{"compound": "BaTaVO6", "space_group": "P3", "method": "r2SCAN meta-GGA", "P_s [μC/cm²]": 4.5, "upper-bound estimate of the polarization reversal barrier E_b [meV per atom]": 17.9, "upper bound on the polar well depth [meV per atom]": 17.9, "upper limit on the intrinsic ferroelectric switching field E_sw [MV/cm]": 67.1, "excess energy of the non-polar reference phase over the polar crystal [meV per atom]": 17.9}